Crystal	Symmetry	System	Functional	Remark	Result
cubic dipotassium monosulfide	Fm-3m	-	PET-OMAD-S (machine-learned potential)	-	modulus of rigidity (Hill average) 10.64 GPa; E_Hill 26.96 GPa; elastic tensor component C11 35.65 GPa; elastic tensor component C12 11.15 GPa; elastic tensor component C44 9.68 GPa; Voigt-Reuss-Hill Poisson ratio ν_VRH 0.267
CsNiPO4	P-1	-	r2SCAN meta-GGA	-	crystallographic density D_x 4.10 g cm⁻³; energy relative to competing phases 25 meV per atom; E_coh 4.93 eV/atom
rhombohedral GeSb2Se2Te2	R3m	substitutional Zn on the Sb site (next to 6 Se), 1 in 8	DFT-LDA	doubtful: it includes the strain energy of another functional's geometry	energy of substitution 0.1 eV
triclinic RhOsSb5Se	P1	-	r²SCAN+rVV10	-	crystallographic density D_x 8.40 g cm⁻³; energy relative to competing phases 35 meV per atom; E_coh 4.16 eV/atom